Mn2HF3 (#21) by r²SCAN+U → calculated VBM–CBM gap 3.76 eV